Simulation summary

| formula | symmetry | functional | result |
|---|---|---|---|
| AlSb | - | HSE06 | unit-cell volume (8 atoms) 234.9 Å³ |
| Ni7GeAs2 | I4/mmm | MS-B86bl | conventional cell volume 245.8 Å³; number of atoms in the cell 20 |
| Al$_4$Ga$_2$PNAs$_4$ | C222, #21 | SevenNet-0 (machine-learned potential) | cell volume (24 atoms) 486.1 Å³ |
| MgCdTe2 | P3m1 | PBE | unit cell volume 140.7 Å³; number of formula units Z 1 |
| VCu$_3$ | Fm$\bar{3}$m, #225 | MS-PBEl | volume of the unit cell 190.6 Å³; number of atoms in the cell 16; volume per atom 11.91 Å³ |
| YNiAl4Ge2 | R-3m | r²SCAN | unit cell volume (hexagonal axes, 24 atoms) 442.6 Å³ |
| ZrTiN$_2$O | Cc, #9 | PBE | unit cell volume 235.8 Å³; number of formula units Z 4 |
| MgRh$_2$Si | Fm$\bar{3}$m, #225 | PET-OMAD-S (machine-learned potential) | cell volume (16 atoms) 209.5 Å³ |
| YSc$_2$In$_2$N$_5$ | Immm, #71 | MACE-MPA-0 (machine-learned potential) | unit cell volume (20 atoms) 255.0 Å³ |
| HfZrNi$_6$ | P$\bar{6}$m2, #187 | PBE | volume of the conventional unit cell 104.5 Å³; number of formula units Z 1 |
| Cr$_5$Se$_4$ | I4/m, #87 | MACE-MPA-0 (machine-learned potential) | unit cell volume 297.5 Å³; number of formula units Z 2 |
| Sr$_2$HfZrO$_6$ | P4/mmm, #123 | MACE-MPA-0+D3(BJ) (machine-learned potential) | unit-cell volume 142.6 Å³; number of atoms in the cell 10 |
| Bi$_2$Sb$_2$Se$_3$S$_3$ | Cm, #8 | PBE+D3(BJ) | unit-cell volume 517.9 Å³; number of formula units Z 2 |
| CaSnSi₄O₁₀ | P4/ncc | r²SCAN | cell volume V 873.6 Å³; number of atoms in the cell 64 |
| Hg2Mg3ZnS4Se2 | Pm | PBEsol | cell volume V (12 atoms) 287.5 Å³ |
| FeGeF$_7$ | Imma, #74 | r2SCAN+U+rVV10 | conventional cell volume 468.0 Å³; number of formula units Z 4 |
| SnPb$_5$C$_4$Ge$_2$ | P1, #1 | HSE06 | cell volume V (Z = 1) 259.7 Å³; volume per atom 21.64 Å³ |
| Ba$_2$ZnWO$_6$ | Fm$\bar{3}$m, #225 | optB88-vdW | unit-cell volume 544.0 Å³; number of atoms in the cell 40 |
| CSi$_5$ | P3m1, #156 | GFN1-xTB (tight binding) | volume of the conventional unit cell (Z = 1) 109.8 Å³; volume per atom 18.30 Å³ |
| TiZrTe4 | P2/m | rev-vdW-DF2 | unit cell volume 168.9 Å³; number of formula units Z 1; volume per atom 28.14 Å³ |
| Pb$_2$CuBS$_4$ | I$\bar{4}$, #82 | r²SCAN | cell volume V 324.0 Å³; number of formula units Z 2 |
| Zr$_2$Rh$_3$In$_2$ | R$\bar{3}$m, #166 | r²SCAN | unit-cell volume (hexagonal axes, Z = 3) 395.2 Å³; volume per atom 18.82 Å³ |
| BaCa$_2$PbO | P4/mmm, #123 | MACE-MPA-0 (machine-learned potential) | unit cell volume 137.1 Å³; number of atoms in the cell 5 |
| SiSe$_2$ | P2$_1$/c, #14 | rev-vdW-DF2 | unit cell volume (Z = 8) 652.7 Å³ |
| Sc$_5$GeS$_4$ | I4/m, #87 | PBEsol | unit-cell volume (Z = 2) 354.9 Å³ |
| B2 MgAg | Pm$\bar{3}$m, #221 | r2SCAN-L | unit-cell volume 36.31 Å³; number of atoms in the cell 2 |
| LaCuOS | P4/nmm, #129 | PBE | volume of the unit cell (8 atoms) 136.6 Å³; volume per atom 17.07 Å³ |
| V$_4$Mo | R$\bar{3}$m, #166 | PET-OMat-S (machine-learned potential) | volume of the unit cell (hexagonal axes, 15 atoms) 208.3 Å³; volume per atom 13.88 Å³ |
| Mg$_2$Al$_2$Se$_5$ | P$\bar{3}$m1, #164 | r2SCAN+rVV10 | volume of the conventional unit cell 208.3 Å³; number of formula units Z 1 |
| SnReTe$_4$ | P2/m, #10 | r2SCAN+rVV10 | unit-cell volume (6 atoms) 169.2 Å³ |
| Se$_2$F | P1, #1 | r2SCAN+rVV10 | unit cell volume (Z = 2) 122.2 Å³ |
| C$_{20}$H$_{28}$CoN$_4$O$_{12}$ | P$\bar{1}$, #2 | r2SCAN+rVV10 | volume of the conventional unit cell 564.9 Å³; number of atoms in the cell 65 |